Calculated properties

r²SCAN predicts that Ga<sub>3</sub>Sr<sub>3</sub>Zn<sub>2</sub> [#63] has an optical reflectivity R at 450 nm of 49 %, an optical reflectivity R at 550 nm of 54 %, an optical reflectivity R at 633 nm of 57 % and an optical reflectivity R at 650 nm of 57 %.